According to r2SCAN+rVV10 and r2SCAN, r-boron nitride has a maximum thickness-shear electromechanical coupling coefficient k² of 1.2 %, a maximum effective transverse piezoelectric stress constant of a clamped thin film of 0.44 C/m² and an energy-harvesting figure of merit FOM_max of 3.6 GPa.
At the r2SCAN+rVV10 and r2SCAN level, CdMgSe₂ (P3m1, trigonal) shows a maximum thickness-shear electromechanical coupling coefficient k² of 4.5 %, a maximum effective transverse piezoelectric stress constant of a clamped thin film of 0.37 C/m² and an energy-harvesting figure of merit FOM_max of 1.9 GPa.
According to DFT (r2SCAN), Ga₂MgSiN₄ (I4̄2m, tetragonal) has a maximum thickness-shear electromechanical coupling coefficient k² of 2.7 %, a maximum effective transverse piezoelectric stress constant of a clamped thin film of 0.73 C/m² and an energy-harvesting figure of merit FOM_max of 6.4 GPa.